DFT results

| compound | symmetry | system | method | orientationally averaged κ_ph at T = 300 K from the BTE with a machine-learned force field and an artificial mass for one element [W/m-K] | largest principal value of the MLIP-BTE lattice thermal conductivity tensor at 300 K after mass substitution on one element [W/m-K] | phonon thermal conductivity κ_ph in the lowest-κ direction at 300 K, from the Boltzmann equation with an ML potential and a modified mass for one element [W/m-K] | ratio of κ_ph along the most conductive direction to that along the least conductive at 300 K with one element assigned a different mass (Boltzmann transport, ML force field) | average κ_L at 300 K without isotope scattering (MLIP, BTE, one element's mass altered) [W/m-K] | average phonon linewidth-to-frequency ratio at 300 K from the Boltzmann transport equation using a machine-learned potential with the mass of one element altered [%] |
|---|---|---|---|---|---|---|---|---|---|
| NaFeO2 | R-3m | temperature: 300, mass of: Na, mass: 107.9 | Boltzmann equation in PET-OMat, on a structure that the potential relaxed and DFT didn't, with Na's mass set to 107.9 | 8.97 | 9.75 | 7.40 | 1.32 | 8.98 | 2.51 |